Q: What does r2SCAN meta-GGA give for intermetallic CaYGa<sub>2</sub> (Fm-3m, cubic)?
A: The colour CIELAB (L*) is 82, the colour CIELAB (a*) is -3, the colour CIELAB (b*) is -6 and the colour CIELAB (C*) is 7.

Task: estimate the r2SCAN, with independent particles result for Sr3LaMn2O8 (Amm2).
Answer: film's extinction coefficient k at 248 nm 0.87 and film's refractive index n at 248 nm 2.22